Simulation summary

- amorphous LaAlO3, Zr on Al's site, mean over sites: r2SCAN (remark: the same calculation in HSE06 failed its lab check; a learned potential made the glass) donor level (+1/0) above E_v 3.59 eV, acceptor ionization energy (0/-1) 4.20 eV
- Zr₅P₂S₄ [#166]: HSE06 calculated band-gap energy 0.0 eV
- Hf2Rh3Al9 [C2/c]: r2SCAN Fermi-level density of states g(E_F) in the presence of SOC 0.11 per eV per atom, spin-orbit-corrected cohesive energy E_coh 5.09 eV per atom
- C₁₂S₂Cl₁₀ [#15]: r²SCAN+rVV10 heat of formation -0.1 eV per atom